Computed values

* InAl2P2As (#44): PET-OMAD-S (machine-learned potential) unit cell volume (12 atoms) 273.4 Å³
* L12 Pt3Zn: GGA-PBE unit cell volume (Z = 1) 60.64 Å³, volume per atom 15.16 Å³
* Ba2InRuO6 (#225): r²SCAN unit cell volume (40 atoms) 554.4 Å³
* Rh2Al3 (#164): HSE12s unit cell volume (5 atoms) 75.18 Å³
* AgIn3Te5 (#21): r²SCAN unit cell volume 1279 Å³, number of formula units Z 4, volume per atom 35.54 Å³
* In3PbBi (#11): HSE unit cell volume (Z = 2) 292.7 Å³
* MgSc2Sn (#123): SG4 unit cell volume 86.75 Å³, number of atoms in the cell 4
* TiVMoN3 (P21/m): r²SCAN unit cell volume (Z = 2) 111.1 Å³